DFT-r2SCAN gives orthorhombic WFeBa3N5 (Cmc2_1, no. 36) a total magnetization of 0.00 μB per formula unit.
DFT-r2SCAN predicts that EuIrAl3 (I4mm) has a total magnetization of 0.00 μB per formula unit.